According to DFT-r2SCAN, NdScOS2 [P4/nmm] has a cell volume of 193.2 Å³ and a number of atoms in the cell of 10.

At the RPBE level, Mo7Ta [C2/m] shows a cell volume (Z = 2) of 261.3 Å³.

At the PET-OMat-S (machine-learned potential) level, BiSc3N [Pm-3m] shows a unit cell volume (Z = 1) of 91.59 Å³ and a volume per atom of 18.32 Å³.

At the WC level, ZnCuRuMg [Pmmm] shows a unit-cell volume of 54.55 Å³ and a number of formula units Z of 1.

At the DFT-r2SCAN level, Sn3Mg5Sr [Amm2] shows a unit cell volume (18 atoms) of 459.0 Å³ and a volume per atom of 25.50 Å³.

According to DFT-r2SCAN, CaPdZn2 [Cmcm] has a unit cell volume of 299.7 Å³ and a number of formula units Z of 4.

At the DFT-PBE level, sodium plumbite [C2/c] shows a unit cell volume (20 atoms) of 407.9 Å³ and a volume per atom of 20.40 Å³.

At the DFT-PBEsol level, Ge3Pb4C5 [P3m1] shows a unit cell volume (12 atoms) of 207.9 Å³ and a volume per atom of 17.32 Å³.

According to DFT-HSE06, AuAlS2 [P42/m] has a volume of the unit cell (8 atoms) of 236.2 Å³ and a volume per atom of 29.52 Å³.

At the DFT-r2SCAN level, Cu2NiMn2 [I4/mmm] shows a volume of the unit cell of 125.5 Å³, a number of atoms in the cell of 10 and a volume per atom of 12.55 Å³.

According to DFT-r2SCAN, double perovskite IrPr2LiO6 has a unit cell volume of 244.0 Å³ and a number of formula units Z of 2.

At the DFT-PBEsol level, MgNi2As [Cmcm] shows a conventional cell volume (16 atoms) of 219.2 Å³ and a volume per atom of 13.70 Å³.

At the r2SCAN+U level, InNi3IO8 [P-1] shows a cell volume of 327.3 Å³, a number of formula units Z of 2 and a volume per atom of 12.59 Å³.

At the DFT-r2SCAN level, Al16Pd7Zr6 [Fm-3m] shows a unit cell volume (Z = 4) of 1892 Å³.

At the HSEsol level, Ag2BaO2 [I41/amd] shows a conventional cell volume (20 atoms) of 359.4 Å³ and a volume per atom of 17.97 Å³.

At the PET-OMat-S (machine-learned potential) level, CuNi3Fe2 [P4/mmm] shows a unit-cell volume of 67.20 Å³ and a number of formula units Z of 1.

According to DFT-r2SCAN, Zn3CdMgS5 [R3m] has a volume of the conventional unit cell (hexagonal axes) of 638.0 Å³, a number of formula units Z of 3 and a volume per atom of 21.27 Å³.

According to B3LYP, C15 Zn2Zr has a unit cell volume (Z = 8) of 418.3 Å³.

At the DFT-HSE06 level, trigonal Te [P3221] (remark: doubtful: it relaxed to a cell whose proportions differ from the given one's by over 8%) shows a unit cell volume of 109.5 Å³ and a number of atoms in the cell of 3.

According to DFT-r2SCAN, ZnMg3Te4 [P-43m] has a unit-cell volume of 259.6 Å³ and a number of atoms in the cell of 8.

According to DFT-PBE, Ga4PAsSb2 [R3m] has a unit cell volume (hexagonal axes) of 625.8 Å³, a number of formula units Z of 3 and a volume per atom of 26.08 Å³.

According to DFT-r2SCAN, Sc3AgZn2 [P-3m1] has a cell volume of 114.3 Å³ and a number of atoms in the cell of 6.

According to DFT (LDA), ZnCaBaSe3 [Cmcm] has a unit cell volume (Z = 4) of 612.2 Å³.

According to MACE-MPA-0 (machine-learned potential), CrAu8 [I4/mmm] has a conventional cell volume of 321.8 Å³ and a number of atoms in the cell of 18.